crystal & space group & method & result \\
\hline
CdZn3S2Se2 & R3m, no. 160 & r²SCAN & cell volume (hexagonal axes) 539.8 Å³; number of atoms in the cell 24 \\
HfRhPtIn & I-4m2, no. 119 & r²SCAN & cell volume 136.2 Å³; number of atoms in the cell 8; volume per atom 17.02 Å³ \\
In3Sc5N8 & P3m1 & GGA-PBEsol & cell volume 220.0 Å³; number of formula units Z 1 \\
ScMnPd6 & P4/mmm, no. 123 & r²SCAN & cell volume (8 atoms) 122.4 Å³ \\
Sc5GaN6 & Cm & r²SCAN & cell volume 334.2 Å³; number of formula units Z 2 \\
BSF & Amm2, no. 38 & r2SCAN+D3(BJ) & cell volume (Z = 2) 103.5 Å³; volume per atom 17.25 Å³ \\
HfTiN2Cl2 & P21/m, no. 11 & PBE+D3(BJ) & cell volume 215.2 Å³; number of formula units Z 2 \\
NiTi2S4 & C2/m & r²SCAN & cell volume 224.2 Å³; number of atoms in the cell 14 \\
Zr2GeSiO8 & C2, no. 5 & GGA-PBE & cell volume 596.3 Å³; number of formula units Z 2 \\
spinel cadmium indium oxide & - & HSE & cell volume 776.7 Å³; number of atoms in the cell 56 \\
BaNiS2 & P4/nmm, no. 129 & GGA-PBE & cell volume (Z = 2) 175.7 Å³; volume per atom 21.96 Å³ \\
Tl3USe4 & P2/c, no. 13 & r2SCAN+rVV10 & cell volume (16 atoms) 491.8 Å³; volume per atom 30.74 Å³ \\
Ni3N2 & R-3c, no. 167 & GGA-PBEsol & cell volume (hexagonal axes, 30 atoms) 272.1 Å³ \\
BaPd4CuSb2 & R-3m, no. 166 & r²SCAN & cell volume (hexagonal axes) 497.0 Å³; number of atoms in the cell 24 \\
NaLaV2O6 & Fm-3m, no. 225 & r²SCAN & cell volume (40 atoms) 438.0 Å³ \\
Zr5Ti2In5 & C2/m & r²SCAN & cell volume (Z = 2) 517.0 Å³ \\